Calculated properties

crystal; space group; method; hole eff. mass (ab plane) [mₑ]; m*h,∥c [mₑ]
tetragonal K₂Mg₂SbP; P4mm; r²SCAN+rVV10; 0.43; 28
Sm3BeCrS7; P63; r2SCAN; 1.4; 0.71